r2SCAN meta-GGA gives BaFKO [R3m] a computed band gap of 3.8 eV.

HSE06 hybrid DFT gives Cu4SSeTe2 [P3m1] a computed band gap of 0.0 eV.

HSE06 hybrid DFT predicts that MgCoSn [P4/nmm] (on the lattice of MgCoGe) has a computed band gap of 0.0 eV.

HSE06 hybrid DFT gives Na3OsN3 [Cmcm] a computed band gap of 3.3 eV.

r2SCAN meta-GGA predicts that kieserite-type FeSO4·H2O has a computed band gap of 1.4 eV.

r2SCAN meta-GGA gives Hf4TiIn [C2/m] a computed band gap of 0.0 eV.

TASK predicts that As4In6MgSe4 [F-43m] has a computed band gap of 1.4 eV.

HSE12s predicts that CuGa2PSe2 [I-4m2] (at the lattice parameters of CuGa2AsSe2) has a computed band gap of 1.3 eV.